monoclinic Sb$_{2}$TaVO$_{8}$ in #8 by DFT (PBEsol) (remark: doubtful: the cell and its end members may not have kept one structure) -> energy relative to the composition-weighted average of SbVO$_{4}$ and SbTaO$_{4}$ in their Cmc21 forms 7.922 meV per atom